DFT results

r2SCAN + spin-orbit coupling run on LiMo2O5(AsO4) [Pmmn], free carriers (electrons) finished: Seebeck coefficient S at T = 600 K and doping concentration 1e+18 cm⁻³ = -737 uV/K, Seebeck coefficient S at T = 600 K and doping concentration 1e+19 cm⁻³ = -539 uV/K, Seebeck coefficient S at T = 600 K and doping concentration 1e+20 cm⁻³ = -341 uV/K, Seebeck coefficient S at T = 600 K and doping concentration 1e+21 cm⁻³ = -149 uV/K
r2SCAN + spin-orbit coupling run on PbLa3VO8 [Cmcm], holes finished: Seebeck coefficient S at T = 600 K and doping concentration 1e+18 cm⁻³ = 774 uV/K, Seebeck coefficient S at T = 600 K and doping concentration 1e+19 cm⁻³ = 576 uV/K, Seebeck coefficient S at T = 600 K and doping concentration 1e+20 cm⁻³ = 377 uV/K, Seebeck coefficient S at T = 600 K and doping concentration 1e+21 cm⁻³ = 176 uV/K
HSE06 + spin-orbit coupling run on In3AsTeSe2 [Cm], holes finished: Seebeck coefficient S at T = 600 K and doping concentration 1e+18 cm⁻³ = 608 uV/K, Seebeck coefficient S at T = 600 K and doping concentration 1e+19 cm⁻³ = 411 uV/K, Seebeck coefficient S at T = 600 K and doping concentration 1e+20 cm⁻³ = 221 uV/K, Seebeck coefficient S at T = 600 K and doping concentration 1e+21 cm⁻³ = 56 uV/K
r2SCAN + spin-orbit coupling run on zinc gallium rhodium oxide Zn3GaRhO6 [R3m], free carriers (electrons) (remark: The undoped crystal's own electrons and holes change the coefficient by 10 μV/K or more up to 10¹⁸ per cm³ at 900 K, and the second set's often at heavier doping and lower temperature too. Those values hang on the gap, and on giving electrons and holes the same relaxation time. r2SCAN usually makes a gap too narrow. HSE06 gives these bands a gap of 2.30 eV) finished: Seebeck coefficient S at T = 600 K and doping concentration 1e+18 cm⁻³ = -445 uV/K, Seebeck coefficient S at T = 600 K and doping concentration 1e+19 cm⁻³ = -252 uV/K, Seebeck coefficient S at T = 600 K and doping concentration 1e+20 cm⁻³ = -92 uV/K
r2SCAN + spin-orbit coupling run on cesium platinum hydride Cs2PtH6 [Fm-3m], p-type transport finished: Seebeck coefficient S at T = 600 K and doping concentration 1e+18 cm⁻³ = 787 uV/K, Seebeck coefficient S at T = 600 K and doping concentration 1e+19 cm⁻³ = 589 uV/K, Seebeck coefficient S at T = 600 K and doping concentration 1e+20 cm⁻³ = 390 uV/K, Seebeck coefficient S at T = 600 K and doping concentration 1e+21 cm⁻³ = 194 uV/K
r2SCAN + spin-orbit coupling run on ZnAl2S4 [Fd-3m], holes finished: Seebeck coefficient S at T = 600 K and doping concentration 1e+18 cm⁻³ = 753 uV/K, Seebeck coefficient S at T = 600 K and doping concentration 1e+19 cm⁻³ = 555 uV/K, Seebeck coefficient S at T = 600 K and doping concentration 1e+20 cm⁻³ = 357 uV/K, Seebeck coefficient S at T = 600 K and doping concentration 1e+21 cm⁻³ = 160 uV/K
HSE06 + spin-orbit coupling run on vanadium oxide V2O5 [Pnma], free carriers (electrons) finished: Seebeck coefficient S at T = 600 K and doping concentration 1e+18 cm⁻³ = -771 uV/K, Seebeck coefficient S at T = 600 K and doping concentration 1e+19 cm⁻³ = -573 uV/K, Seebeck coefficient S at T = 600 K and doping concentration 1e+20 cm⁻³ = -375 uV/K, Seebeck coefficient S at T = 600 K and doping concentration 1e+21 cm⁻³ = -182 uV/K
r2SCAN + spin-orbit coupling run on ZnBeGe2N4 [I-4], holes finished: Seebeck coefficient S at T = 600 K and doping concentration 1e+18 cm⁻³ = 720 uV/K, Seebeck coefficient S at T = 600 K and doping concentration 1e+19 cm⁻³ = 522 uV/K, Seebeck coefficient S at T = 600 K and doping concentration 1e+20 cm⁻³ = 328 uV/K, Seebeck coefficient S at T = 600 K and doping concentration 1e+21 cm⁻³ = 163 uV/K
r2SCAN + spin-orbit coupling run on B1 PbS, p-type transport (remark: The undoped crystal's own electrons and holes change the coefficient by 10 μV/K or more up to 10¹⁸ per cm³ at 300 K, up to 10¹⁹ at 600 K and up to 10¹⁹ at 900 K, and the second set's often at heavier doping and lower temperature too. Those values hang on the gap, and on giving electrons and holes the same relaxation time. r2SCAN usually makes a gap too narrow. HSE06 gives these bands a gap of 0.29 eV) finished: Seebeck coefficient S at T = 600 K and doping concentration 1e+18 cm⁻³ = 58 uV/K, Seebeck coefficient S at T = 600 K and doping concentration 1e+19 cm⁻³ = 201 uV/K, Seebeck coefficient S at T = 600 K and doping concentration 1e+20 cm⁻³ = 114 uV/K
r2SCAN + spin-orbit coupling run on AsSeS [P21], holes (remark: The undoped crystal's own electrons and holes change the coefficient by 10 μV/K or more up to 10¹⁸ per cm³ at 900 K, and the second set's often at heavier doping and lower temperature too. Those values hang on the gap, and on giving electrons and holes the same relaxation time. r2SCAN usually makes a gap too narrow. HSE06 gives these bands a gap of 1.90 eV) finished: Seebeck coefficient S at T = 600 K and doping concentration 1e+18 cm⁻³ = 660 uV/K, Seebeck coefficient S at T = 600 K and doping concentration 1e+19 cm⁻³ = 462 uV/K, Seebeck coefficient S at T = 600 K and doping concentration 1e+20 cm⁻³ = 271 uV/K, Seebeck coefficient S at T = 600 K and doping concentration 1e+21 cm⁻³ = 104 uV/K
r2SCAN + spin-orbit coupling run on Nb2NiSe2S4 [C2/m], p-type transport (remark: The undoped crystal's own electrons and holes change the coefficient by 10 μV/K or more up to 10²¹ per cm³ at 300 K, up to 10²¹ at 600 K and up to 10²¹ at 900 K, and the second set's often at heavier doping and lower temperature too. Those values, of which some even have their sign reversed, hang on the overlap, and on giving electrons and holes the same relaxation time. r2SCAN can close a real gap. HSE06 gives these bands no gap) finished: Seebeck coefficient S at T = 600 K and doping concentration 1e+18 cm⁻³ = -13 uV/K, Seebeck coefficient S at T = 600 K and doping concentration 1e+19 cm⁻³ = -13 uV/K, Seebeck coefficient S at T = 600 K and doping concentration 1e+20 cm⁻³ = -14 uV/K, Seebeck coefficient S at T = 600 K and doping concentration 1e+21 cm⁻³ = -27 uV/K
HSE06 + spin-orbit coupling run on Bi3AsTe6 [R3m], free carriers (electrons) finished: Seebeck coefficient S at T = 600 K and doping concentration 1e+19 cm⁻³ = -78 uV/K, Seebeck coefficient S at T = 600 K and doping concentration 1e+20 cm⁻³ = -90 uV/K
r2SCAN + spin-orbit coupling run on Rb2U3O8(TeO3)2 [P-1], p-type transport finished: Seebeck coefficient S at T = 600 K and doping concentration 1e+18 cm⁻³ = 710 uV/K, Seebeck coefficient S at T = 600 K and doping concentration 1e+19 cm⁻³ = 512 uV/K, Seebeck coefficient S at T = 600 K and doping concentration 1e+20 cm⁻³ = 314 uV/K, Seebeck coefficient S at T = 600 K and doping concentration 1e+21 cm⁻³ = 114 uV/K
r2SCAN + spin-orbit coupling run on Ta2Ni3S8 [Pbam], holes (remark: The undoped crystal's own electrons and holes change the coefficient by 10 μV/K or more up to 10¹⁹ per cm³ at 600 K and up to 10²⁰ at 900 K, and the second set's often at heavier doping and lower temperature too. Those values, of which some even have their sign reversed, hang on the gap, and on giving electrons and holes the same relaxation time. r2SCAN usually makes a gap too narrow) finished: Seebeck coefficient S at T = 600 K and doping concentration 1e+18 cm⁻³ = 89 uV/K, Seebeck coefficient S at T = 600 K and doping concentration 1e+19 cm⁻³ = 528 uV/K, Seebeck coefficient S at T = 600 K and doping concentration 1e+20 cm⁻³ = 346 uV/K, Seebeck coefficient S at T = 600 K and doping concentration 1e+21 cm⁻³ = 158 uV/K
HSE06 + spin-orbit coupling run on lutetium aluminum carbide LuAl3C3 [P63/mmc], free carriers (electrons) finished: Seebeck coefficient S at T = 600 K and doping concentration 1e+18 cm⁻³ = -558 uV/K, Seebeck coefficient S at T = 600 K and doping concentration 1e+19 cm⁻³ = -365 uV/K, Seebeck coefficient S at T = 600 K and doping concentration 1e+20 cm⁻³ = -179 uV/K, Seebeck coefficient S at T = 600 K and doping concentration 1e+21 cm⁻³ = -58 uV/K
r2SCAN + spin-orbit coupling run on Te [R-3], p-type transport (remark: The undoped crystal's own electrons and holes change the coefficient by 10 μV/K or more up to 10¹⁸ per cm³ at 600 K and up to 10²⁰ at 900 K, and the second set's often at heavier doping and lower temperature too. Those values hang on the gap, and on giving electrons and holes the same relaxation time. r2SCAN usually makes a gap too narrow. HSE06 gives these bands a gap of 0.77 eV) finished: Seebeck coefficient S at T = 600 K and doping concentration 1e+18 cm⁻³ = 367 uV/K, Seebeck coefficient S at T = 600 K and doping concentration 1e+19 cm⁻³ = 474 uV/K, Seebeck coefficient S at T = 600 K and doping concentration 1e+20 cm⁻³ = 289 uV/K, Seebeck coefficient S at T = 600 K and doping concentration 1e+21 cm⁻³ = 116 uV/K
r2SCAN + spin-orbit coupling run on Ag2HgGeS4 [Pc], p-type transport (remark: The undoped crystal's own electrons and holes change the coefficient by 10 μV/K or more up to 10¹⁹ per cm³ at 900 K, and the second set's often at heavier doping and lower temperature too. Those values hang on the gap, and on giving electrons and holes the same relaxation time. r2SCAN usually makes a gap too narrow. HSE06 gives these bands a gap of 1.54 eV) finished: Seebeck coefficient S at T = 600 K and doping concentration 1e+18 cm⁻³ = 679 uV/K, Seebeck coefficient S at T = 600 K and doping concentration 1e+19 cm⁻³ = 483 uV/K, Seebeck coefficient S at T = 600 K and doping concentration 1e+20 cm⁻³ = 291 uV/K, Seebeck coefficient S at T = 600 K and doping concentration 1e+21 cm⁻³ = 129 uV/K
r2SCAN + spin-orbit coupling run on CsSH [I4/m], electrons finished: Seebeck coefficient S at T = 600 K and doping concentration 1e+18 cm⁻³ = -544 uV/K, Seebeck coefficient S at T = 600 K and doping concentration 1e+19 cm⁻³ = -348 uV/K, Seebeck coefficient S at T = 600 K and doping concentration 1e+20 cm⁻³ = -170 uV/K, Seebeck coefficient S at T = 600 K and doping concentration 1e+21 cm⁻³ = -66 uV/K
HSE06 + spin-orbit coupling run on BiAs2S4 [P1], free carriers (electrons) finished: Seebeck coefficient S at T = 600 K and doping concentration 1e+18 cm⁻³ = -628 uV/K, Seebeck coefficient S at T = 600 K and doping concentration 1e+19 cm⁻³ = -430 uV/K, Seebeck coefficient S at T = 600 K and doping concentration 1e+20 cm⁻³ = -238 uV/K, Seebeck coefficient S at T = 600 K and doping concentration 1e+21 cm⁻³ = -76 uV/K
HSE06 + spin-orbit coupling run on K2P2S6 [Immm], electrons finished: Seebeck coefficient S at T = 600 K and doping concentration 1e+18 cm⁻³ = -642 uV/K, Seebeck coefficient S at T = 600 K and doping concentration 1e+19 cm⁻³ = -444 uV/K, Seebeck coefficient S at T = 600 K and doping concentration 1e+20 cm⁻³ = -250 uV/K, Seebeck coefficient S at T = 600 K and doping concentration 1e+21 cm⁻³ = -79 uV/K
HSE06 + spin-orbit coupling run on SrHfO3 [Pnma], electrons finished: Seebeck coefficient S at T = 600 K and doping concentration 1e+18 cm⁻³ = -604 uV/K, Seebeck coefficient S at T = 600 K and doping concentration 1e+19 cm⁻³ = -408 uV/K, Seebeck coefficient S at T = 600 K and doping concentration 1e+20 cm⁻³ = -223 uV/K, Seebeck coefficient S at T = 600 K and doping concentration 1e+21 cm⁻³ = -90 uV/K
r2SCAN + spin-orbit coupling run on strontium aluminum silicide SrAl2Si2 [P-3m1], free carriers (electrons) (remark: The undoped crystal's own electrons and holes change the coefficient by 10 μV/K or more up to 10²⁰ per cm³ at 300 K, up to 10²⁰ at 600 K and up to 10²⁰ at 900 K, and the second set's often at heavier doping and lower temperature too. Those values hang on the overlap, and on giving electrons and holes the same relaxation time. r2SCAN can close a real gap. HSE06 gives these bands no gap) finished: Seebeck coefficient S at T = 600 K and doping concentration 1e+18 cm⁻³ = -51 uV/K, Seebeck coefficient S at T = 600 K and doping concentration 1e+19 cm⁻³ = -53 uV/K, Seebeck coefficient S at T = 600 K and doping concentration 1e+20 cm⁻³ = -62 uV/K, Seebeck coefficient S at T = 600 K and doping concentration 1e+21 cm⁻³ = -54 uV/K
HSE06 + spin-orbit coupling run on ZnInGaTe4 [I-4], holes finished: Seebeck coefficient S at T = 600 K and doping concentration 1e+18 cm⁻³ = 554 uV/K, Seebeck coefficient S at T = 600 K and doping concentration 1e+19 cm⁻³ = 361 uV/K, Seebeck coefficient S at T = 600 K and doping concentration 1e+20 cm⁻³ = 192 uV/K, Seebeck coefficient S at T = 600 K and doping concentration 1e+21 cm⁻³ = 69 uV/K
HSE06 + spin-orbit coupling run on yttrium indium oxide Y3InO6 [R-3], free carriers (electrons) finished: Seebeck coefficient S at T = 600 K and doping concentration 1e+18 cm⁻³ = -483 uV/K, Seebeck coefficient S at T = 600 K and doping concentration 1e+19 cm⁻³ = -288 uV/K, Seebeck coefficient S at T = 600 K and doping concentration 1e+20 cm⁻³ = -116 uV/K